First-principles data

orthorhombic MgSeO<sub>4</sub> (magnesium selenate) in Pnma, #62 / r²SCAN / ΔE<sub>hull</sub> 0.0 meV atom⁻¹ / cohesive energy E<sub>c</sub> 4.17 eV atom⁻¹ / mass per unit volume 3.73 g/cm3
orthorhombic TaTi<sub>2</sub>Cr<sub>4</sub>Mo in Pmmm, #47 / MACE-MPA-0 (machine-learned potential) / incompressibility 190 GPa